Crystal, Space group, Theory, E above hull [meV per atom], Cohesive energy (E_coh) [eV atom⁻¹], N(E_F) [per eV per atom], Unenhanced Sommerfeld coefficient γ [mJ/(mol K²)], Crystallographic density D_x [g/cc], Formation energy per atom including spin-orbit coupling [eV atom⁻¹]
LaY3Sb4, Cmmm, r2SCAN+rVV10, 12, 4.98, 0.10, 1.92, 6.00, -1.424